nine-layer rhombohedral barium ruthenate
functional: r2SCAN
remark: has imaginary modes
min. phonon freq. (imag. as negative): -185 cm⁻¹

Ag3F7Sn (Cm, #8)
functional: r2SCAN
remark: has imaginary modes
min. phonon freq. (imag. as negative): -21 cm⁻¹
largest phonon frequency in the Brillouin zone: 571 cm⁻¹
highest longitudinal-optic mode frequency at the Brillouin zone centre: 571 cm⁻¹